First-principles data

L12-ordered CoPt₃ by PET-OMat-S (machine-learned potential) → unit cell volume (4 atoms) 58.52 Å³
Au₂In₂Sb (P-3m1) by rMS-RPBEl → unit cell volume 119.6 Å³, number of formula units Z 1
tetragonal caesium superoxide by DFT (LDA) → cell volume 125.0 Å³, number of atoms in the cell 6
LaPbGe (P-6m2) by DFT-PBE → unit cell volume 87.29 Å³, number of atoms in the cell 3
Mg3As2 (Pn-3m) by DFT-PBE → unit cell volume 244.5 Å³, number of atoms in the cell 10
BaSrPrNbO6 (P-1) by DFT-HSE06 → cell volume (20 atoms) 308.2 Å³
Be₂ZnSSe₂ (Cmc2₁) by PET-MAD-S 1.6 (machine-learned potential) → volume of the conventional unit cell 429.2 Å³, number of atoms in the cell 24, volume per atom 17.88 Å³
ScTi₃ (Pmmn) by DFT-PBEsol → unit-cell volume 145.1 Å³, number of formula units Z 2
calcium subnitride (Ca₂N) (Fd-3m) by r²SCAN+rVV10 → cell volume V (Z = 16) 1094 Å³, volume per atom 22.80 Å³
NbW (Pm) by DFT-PBE → cell volume 101.7 Å³, number of formula units Z 3
Ir2Co3 (Immm) by DFT-PBE → conventional cell volume (10 atoms) 124.9 Å³, volume per atom 12.49 Å³
InGaPBi (R3m) by DFT-PBEsol → volume of the unit cell (hexagonal axes) 339.6 Å³, number of atoms in the cell 12, volume per atom 28.30 Å³
Rh₆Pt (C2/m) by DFT-r2SCAN → volume of the conventional unit cell (Z = 2) 195.1 Å³
CaAl₂TiO₆ (R32) by rigid-ion Morse (force field) → unit cell volume (hexagonal axes) 301.4 Å³, number of formula units Z 3
Ba3ZnN2O (P4/mmm) by vdW-DF2 → unit cell volume 167.7 Å³, number of atoms in the cell 7, volume per atom 23.96 Å³
Cu2ZrBr6 (C2/m) by r²SCAN+rVV10 → volume of the conventional unit cell (18 atoms) 496.4 Å³, volume per atom 27.58 Å³
AgCrSe2 (R3m) by DFT-r2SCAN → conventional cell volume (hexagonal axes) 981.1 Å³, number of formula units Z 12
TiYLu2O6 (R32) by DFT-PBEsol → conventional cell volume (hexagonal axes, 30 atoms) 396.5 Å³
Cd₂SnSiSb₄ (I-42m) by MACE-MPA-0 (machine-learned potential) → unit cell volume 542.1 Å³, number of formula units Z 2
strontium selenite (SrSeO₃) (P2₁/m) by DFT-r2SCAN → conventional cell volume (10 atoms) 153.1 Å³
CaMg2Rh (Pnma) by DFT-r2SCAN → unit cell volume 348.8 Å³, number of formula units Z 4
Sn₆Ge₁₆IrSbO₄₈ (P1) by r²SCANh → volume of the conventional unit cell 938.2 Å³, number of atoms in the cell 72, volume per atom 13.03 Å³
Gd₃Au₃Sb₄ (I-43d) by r²SCAN+rVV10 → volume of the conventional unit cell (Z = 4) 972.0 Å³, volume per atom 24.30 Å³
lithium metatantalate (LiTaO₃) (C2/m) by DFT-r2SCAN → cell volume V (40 atoms) 479.3 Å³, volume per atom 11.98 Å³
In2O3 (P-3m1) by DFT-r2SCAN → volume of the unit cell (Z = 1) 62.05 Å³
SrTi2N3 (Immm) by r²SCAN+SOC → conventional cell volume (Z = 2) 150.2 Å³
Cu₂FeGeS₄ (Pmn2₁) by DFT-r2SCAN → cell volume V 295.5 Å³, number of formula units Z 2
HfZr4Al (Amm2) by PET-OMAD-S (machine-learned potential) → volume of the conventional unit cell (Z = 2) 253.5 Å³
alpha-zirconium monosilicide (Pnma) by DFT-PBEsol → volume of the unit cell (8 atoms) 138.5 Å³
Na3VSe4 (Pna21) by r²SCAN+rVV10 → cell volume 785.3 Å³, number of formula units Z 4
BaPt (Pm-3m) by DFT-PBE → unit cell volume (2 atoms) 57.00 Å³
FeIr₂Rh (I-4m2) by DFT-r2SCAN → unit cell volume (8 atoms) 109.7 Å³